Simulation summary

Task: estimate the DFT-r2SCAN result for Sn4AgPt3Ba2 (P-4m2, No. 115).
Answer: mass density 9.69 g/cm^3

Task: estimate the DFT-r2SCAN result for Al5Ga3Ca2 (Ibam, No. 72).
Answer: mass density 3.48 g/cm^3

Q: What does DFT-r2SCAN give for InNi2Ge (P2_1/m, No. 11)?
A: The mass density is 8.35 g/cm^3, the energy relative to competing phases is 48 meV per atom, the E_coh is 4.10 eV atom⁻¹ and the density of states at the Fermi level is 0.39 per eV per atom.

Task: estimate the r2SCAN+rVV10 result for Ge7Sb25Te68 glass (remark: a learned potential made the glass).
Answer: ρ 5.79 g/cm^3

Task: estimate the r2SCAN+rVV10 result for SnCs2As2 (Ibam, No. 72) (remark: elastically unstable).
Answer: mass density 4.52 g/cm^3

Q: What does r2SCAN+rVV10 give for AlSbTe3 (P21/m) (remark: elastically unstable)?
A: The mass density is 4.98 g/cm^3.

Task: estimate the DFT-r2SCAN result for InMg3Sr (P6_3mc, No. 186).
Answer: mass density 3.30 g/cm^3, energy relative to competing phases 56 meV per atom, E_coh 2.07 eV atom⁻¹ and density of states at the Fermi level 0.46 per eV per atom

Q: What does DFT-r2SCAN give for Ir2Mg3P2 (Cmcm, No. 63)?
A: The mass density is 7.56 g/cm^3, the energy relative to competing phases is 42 meV per atom, the E_coh is 4.39 eV atom⁻¹ and the density of states at the Fermi level is 0.26 per eV per atom.

Task: estimate the DFT-r2SCAN result for BiPdNb (I4/mmm, No. 139) (remark: elastically unstable).
Answer: mass density 11.1 g/cm^3

Q: What does DFT-r2SCAN give for TaZr2UC4 (R3m, No. 160)?
A: The mass density is 10.33 g/cm^3, the energy relative to competing phases is 31 meV per atom, the E_coh is 7.68 eV atom⁻¹ and the density of states at the Fermi level is 0.43 per eV per atom.

Q: What does r2SCAN+rVV10 give for amorphous As17Ge16Se67 (remark: a learned potential made the glass)?
A: The ρ is 4.25 g/cm^3.

Q: What does DFT-r2SCAN give for CdBON (R-3c, No. 167)?
A: The mass density is 5.91 g/cm^3, the energy relative to competing phases is 182 meV per atom and the E_coh is 4.88 eV atom⁻¹.

Task: estimate the DFT-PBEsol result for Be3Rh4Co3 (P4/mmm, No. 123).
Answer: mass density 9.43 g/cm^3, energy relative to competing phases 49 meV per atom and density of states at the Fermi level 0.79 per eV per atom

Q: What does r2SCAN+rVV10 give for InK4Br4Cl (I4/m, No. 87)?
A: The mass density is 3.04 g/cm^3, the energy relative to competing phases is 24 meV per atom and the E_coh is 3.13 eV atom⁻¹.

Q: What does DFT-r2SCAN give for non-crystalline Hf39Ni10W51 (remark: a learned potential made the glass)?
A: The ρ is 15.696 g/cm^3, the mean number of nearest neighbours is 12.567, the mean bond distance is 2.951 Å and the formation energy per atom is 0.161 eV atom⁻¹.

Q: What does r2SCAN+rVV10 give for Ge27Si37Te36 glass (remark: a learned potential made the glass)?
A: The ρ is 4.492 g/cm^3, the Young's modulus of elasticity is 42.859 GPa, the mean number of nearest neighbours is 3.277, the mean bond distance is 2.504 Å and the formation energy per atom is 0.103 eV atom⁻¹.

Task: estimate the optB86b-vdW result for 2H-tungsten diselenide.
Answer: mass density 9.18 g/cm^3 and energy relative to competing phases -553 meV per atom
When it is measured, the density is 9.2 g/cm³ (hexagonal, 298 K).

Q: What does DFT-PBEsol give for PtAuIn (Imma)?
A: The mass density is 13.59 g/cm^3, the average nearest-neighbor distance is 2.747 Å, the a-axis lattice constant is 5.657 Å, the lattice constant b is 7.170 Å, the length of lattice vector c is 6.107 Å and the ⟨d_NN⟩ (Pt site, 10-fold coordination) is 2.763 Å.

Q: What does HSEsol give for Zn29SiTe24S6 (P1)?
A: The mass density is 5.51 g/cm^3 and the energy relative to competing phases is 64 meV per atom.

Q: What does DFT-r2SCAN give for Ag2ZnSiSTe3 (Cm)?
A: The mass density is 5.497 g/cm^3, the average nearest-neighbor distance is 2.430 Å, the a-axis lattice constant is 8.206 Å, the lattice constant b is 8.416 Å, the length of lattice vector c is 7.505 Å and the conventional unit cell angle β is 122.4 deg.

Q: What does r2SCAN+rVV10 give for In0.49Sn0.39Si0.12O1.755 glass (remark: a learned potential made the glass)?
A: The ρ is 6.24 g/cm^3.

Q: What does DFT-r2SCAN give for hcp indium?
A: The mass density is 7.21 g/cm^3.
Experiment gives In (distorted ccp, I4/mmm) a density of 7.31 g/cm³.

Q: What does DFT-r2SCAN give for Zn2Sr2As3 (C2/m, No. 12)?
A: The mass density is 5.25 g/cm^3, the energy relative to competing phases is -2 meV per atom and the E_coh is 3.12 eV atom⁻¹.

Task: estimate the r2SCAN+rVV10 result for LaGaTe2 (Cmcm).
Answer: mass density 5.87 g/cm^3, energy relative to competing phases 50 meV per atom, E_coh 4.30 eV atom⁻¹ and density of states at the Fermi level 0.08 per eV per atom

Task: estimate the r2SCAN+rVV10 result for (NH4)2Cd(NH3)2(C2O4)Cl2 (P-1, No. 2).
Answer: mass density 2.21 g/cm^3, energy relative to competing phases 25 meV per atom and E_coh 3.84 eV atom⁻¹

Q: What does r2SCAN+rVV10 give for amorphous Hf52Si48 oxynitride with 50% N (remark: a learned potential made the glass)?
A: The ρ is 6.89 g/cm^3.

Task: estimate the DFT-r2SCAN result for Nb16Ba5O25 (I4/mmm, No. 139).
Answer: mass density 6.85 g/cm^3, energy relative to competing phases 36 meV per atom, E_coh 6.66 eV atom⁻¹ and density of states at the Fermi level 0.19 per eV per atom

Q: What does r2SCAN+rVV10 give for Al0.77La0.23O1.5 glass (remark: a learned potential made the glass)?
A: The ρ is 4.068 g/cm^3, the Young's modulus of elasticity is 117.097 GPa, the mean coordination of the cations is 5.021, the mean bond distance is 2.029 Å and the formation energy per atom is -3.370 eV atom⁻¹.

Task: estimate the DFT-r2SCAN result for Co15Ti2Y2 (R-3m, No. 166).
Answer: mass density 7.77 g/cm^3, energy relative to competing phases 27 meV per atom, E_coh 4.78 eV atom⁻¹ and density of states at the Fermi level 0.62 per eV per atom

Q: What does DFT-PBEsol give for ZrAuGa2 (P4/mmm)?
A: The mass density is 10.39 g/cm^3, the energy relative to competing phases is -24 meV per atom and the density of states at the Fermi level is 0.34 per eV per atom.

Task: estimate the r2SCAN+rVV10 result for antiperovskite AlLa3C.
Answer: mass density 5.39 g/cm^3, energy relative to competing phases 40 meV per atom, E_coh 5.11 eV atom⁻¹ and density of states at the Fermi level 0.62 per eV per atom

Task: estimate the DFT-r2SCAN result for MgSc2B6 (P6/mmm, No. 191).
Answer: mass density 3.34 g/cm^3, energy relative to competing phases -3 meV per atom, E_coh 5.88 eV atom⁻¹ and density of states at the Fermi level 0.18 per eV per atom